First-principles data

| Compound | Symmetry | Method | Result |
|---|---|---|---|
| tetragonal MnPd₅Al | P4/mmm | DFT-r2SCAN | Mn 3d contribution to N(EF) in states per eV per Mn atom 0.23; Pd 4d contribution to N(EF) in states per eV per Pd atom 0.29; Al 3p contribution to N(EF) in states per eV per Al atom 0.29 |
| Au2Sb3 | R-3m | DFT-r2SCAN | imaginary part of the interband dielectric function at 0.5 eV 129; imaginary part of the interband dielectric function at 0.75 eV 69; imaginary part of the interband dielectric function at 1 eV 37; imaginary part of the interband dielectric function at 1.25 eV 28; imaginary part of the interband dielectric function at 1.5 eV 26; imaginary part of the interband dielectric function at 2 eV 25 |